{"compound": "melt-quenched amorphous tantalum titanium niobium oxide (Ta0.5Ti0.3Nb0.2O2.35)", "method": "r2SCAN+rVV10", "remark": "a learned potential made the glass", "Cahill–Pohl κ_min at 300 K [W/(m K)]": 0.81, "high-temperature minimum thermal conductivity (Cahill model) [W/(m K)]": 0.88, "speed of sound (longitudinal) [km/s]": 4.31, "transverse elastic wave velocity [km/s]": 2.38}
{"compound": "amorphous Sb23Se51S26", "method": "r2SCAN+rVV10", "remark": "a learned potential made the glass; its conductivities tend to be high", "Cahill–Pohl κ_min at 300 K [W/(m K)]": 0.25, "high-temperature minimum thermal conductivity (Cahill model) [W/(m K)]": 0.26, "speed of sound (longitudinal) [km/s]": 2.18, "transverse elastic wave velocity [km/s]": 1.14}